DFT results

| crystal | symmetry | system | theory | paramagnetic band gap in the DMFT optical calculation [eV] |
|---|---|---|---|---|
| trigonal Nb2V4O9 | P3c1 | double counting: following, bands: r2scan, kelvin: 600, wavelength: 633 | r2SCAN+DMFT at 600 K with no U on the anions | 1.4 |